{"compound": "Hf2GeTiO8", "space_group": "C222", "method": "DFT-PBEsol", "volume of the unit cell (Z = 2) [Å³]": 298.7, "volume per atom [Å³]": 12.45}
{"compound": "Mn4RuGe", "space_group": "Cmmm", "method": "DFT-PBEsol", "remark": "doubtful", "volume of the unit cell (12 atoms) [Å³]": 143.1}